formula; space group; functional; remark; result
Ag2Ga2Te3S; C2; r2SCAN+rVV10 and r2SCAN; -; "single-crystal elastic constant C11 76.6 GPa; single-crystal elastic constant C12 45.1 GPa; single-crystal elastic constant C13 32.6 GPa; single-crystal elastic constant C22 72.3 GPa; single-crystal elastic constant C23 43.1 GPa; single-crystal elastic constant C33 60.4 GPa"
IrSbS; P21/c; DFT (r2SCAN); -; "single-crystal elastic constant C11 283 GPa; single-crystal elastic constant C12 79.6 GPa; single-crystal elastic constant C13 73.8 GPa; single-crystal elastic constant C22 314 GPa; single-crystal elastic constant C23 73.8 GPa; single-crystal elastic constant C33 281 GPa"
hexagonal BaRh₃In₂; P6/mmm; DFT (r2SCAN); -; "single-crystal elastic constant C11 153 GPa; single-crystal elastic constant C12 52.8 GPa; single-crystal elastic constant C13 89.1 GPa; single-crystal elastic constant C33 217 GPa; single-crystal elastic constant C44 59.0 GPa"
orthorhombic BiGa₂IrO₈; Cmmm; DFT (r2SCAN); -; "single-crystal elastic constant C44 121 GPa; single-crystal elastic constant C55 77.4 GPa; single-crystal elastic constant C66 39.2 GPa"
Ba2GaBi5; I4mm; r2SCAN+rVV10; -; "single-crystal elastic constant C44 14.8 GPa; single-crystal elastic constant C66 5.1 GPa"
tetragonal La₂Ga₇Al; P4̄m2; DFT (r2SCAN); -; "single-crystal elastic constant C11 82.9 GPa; single-crystal elastic constant C12 62.1 GPa; single-crystal elastic constant C13 68.7 GPa; single-crystal elastic constant C33 103 GPa; single-crystal elastic constant C44 47.6 GPa; single-crystal elastic constant C66 39.2 GPa"
inverse perovskite Ba₃SiO; -; r2SCAN+rVV10; -; "single-crystal elastic constant C44 22.8 GPa; single-crystal elastic constant C55 24.0 GPa; single-crystal elastic constant C66 25.5 GPa"
triclinic AgTi₂Te₄; P1̄; r2SCAN+rVV10; -; "single-crystal elastic constant C24 -0.3 GPa; single-crystal elastic constant C25 0.0 GPa; single-crystal elastic constant C26 1.3 GPa; single-crystal elastic constant C34 -1.9 GPa; single-crystal elastic constant C35 0.4 GPa; single-crystal elastic constant C36 -0.8 GPa"
monoclinic SrRuSn₂; P2₁/m; DFT (r2SCAN); -; "single-crystal elastic constant C11 124 GPa; single-crystal elastic constant C12 42.3 GPa; single-crystal elastic constant C13 52.7 GPa; single-crystal elastic constant C22 113 GPa; single-crystal elastic constant C23 58.8 GPa; single-crystal elastic constant C33 103 GPa"
monoclinic Ba₃(PO₄)₂; P2₁/c; DFT (r2SCAN); -; "single-crystal elastic constant C11 54.2 GPa; single-crystal elastic constant C12 33.7 GPa; single-crystal elastic constant C13 27.9 GPa; single-crystal elastic constant C22 71.1 GPa; single-crystal elastic constant C23 27.6 GPa; single-crystal elastic constant C33 23.6 GPa"
cubic Zr₃SnO₈; P4̄3m; DFT (r2SCAN); -; "single-crystal elastic constant C11 367 GPa; single-crystal elastic constant C12 159 GPa; single-crystal elastic constant C44 29.0 GPa"
triclinic C₆H₇K₂NO₉S; P1̄; r2SCAN+rVV10; -; "single-crystal elastic constant C11 32.1 GPa; single-crystal elastic constant C12 12.8 GPa; single-crystal elastic constant C13 12.1 GPa; single-crystal elastic constant C22 38.6 GPa; single-crystal elastic constant C23 21.4 GPa; single-crystal elastic constant C33 56.2 GPa"
hexagonal Ho₃CuSiS₇; P6₃; DFT (r2SCAN); -; "single-crystal elastic constant C11 140 GPa; single-crystal elastic constant C12 44.8 GPa; single-crystal elastic constant C13 57.9 GPa; single-crystal elastic constant C33 89.0 GPa; single-crystal elastic constant C44 41.8 GPa"
monoclinic EuB₃O₆; C2/c; DFT (r2SCAN); elastically unstable; "single-crystal elastic constant C11 161 GPa; single-crystal elastic constant C12 21.0 GPa; single-crystal elastic constant C13 108 GPa; single-crystal elastic constant C22 139 GPa; single-crystal elastic constant C23 114 GPa; single-crystal elastic constant C33 209 GPa"
orthorhombic AuF₄; Fdd2; r2SCAN and HSE06; -; "single-crystal elastic constant C11 52.2 GPa; single-crystal elastic constant C12 40.6 GPa; single-crystal elastic constant C13 12.2 GPa; single-crystal elastic constant C22 62.3 GPa; single-crystal elastic constant C23 16.3 GPa; single-crystal elastic constant C33 36.2 GPa"
monoclinic HgReO₄; P2₁/c; r2SCAN+rVV10; -; single-crystal elastic constant C46 -1.3 GPa
orthorhombic CN; Pnnm; DFT (r2SCAN); -; "single-crystal elastic constant C44 297 GPa; single-crystal elastic constant C55 465 GPa; single-crystal elastic constant C66 403 GPa"
monoclinic MnSb₂S₄; -; r2SCAN+rVV10; -; "single-crystal elastic constant C44 1.7 GPa; single-crystal elastic constant C55 15.4 GPa; single-crystal elastic constant C66 33.7 GPa; single-crystal elastic constant C15 -3.4 GPa; single-crystal elastic constant C25 0.2 GPa; single-crystal elastic constant C35 -0.1 GPa"
Heusler-type Mn₃Si; -; DFT (r2SCAN); -; "single-crystal elastic constant C11 240 GPa; single-crystal elastic constant C12 170 GPa; single-crystal elastic constant C44 141 GPa"
monoclinic Ca₂NiVO₆; P2₁/m; r2SCAN+U; -; single-crystal elastic constant C46 -0.5 GPa
Sr3Zn2Ga2; C2/m; DFT (r2SCAN); -; "single-crystal elastic constant C44 26.2 GPa; single-crystal elastic constant C55 15.0 GPa; single-crystal elastic constant C66 19.0 GPa; single-crystal elastic constant C15 3.6 GPa; single-crystal elastic constant C25 -3.2 GPa; single-crystal elastic constant C35 7.2 GPa"
orthorhombic Sc₃CuC₄; Immm; DFT (r2SCAN); -; "single-crystal elastic constant C44 67.4 GPa; single-crystal elastic constant C55 112 GPa; single-crystal elastic constant C66 126 GPa"
tetragonal Th₂Cu; I4/mcm; DFT (r2SCAN); -; "single-crystal elastic constant C11 124 GPa; single-crystal elastic constant C12 60.0 GPa; single-crystal elastic constant C13 51.2 GPa; single-crystal elastic constant C33 106 GPa; single-crystal elastic constant C44 34.5 GPa; single-crystal elastic constant C66 21.9 GPa"
rhombohedral CaThP₂; R3̄m; r2SCAN+rVV10; -; "single-crystal elastic constant C11 149 GPa; single-crystal elastic constant C12 41.7 GPa; single-crystal elastic constant C13 46.9 GPa; single-crystal elastic constant C33 114 GPa; single-crystal elastic constant C44 53.7 GPa; single-crystal elastic constant C14 13.0 GPa"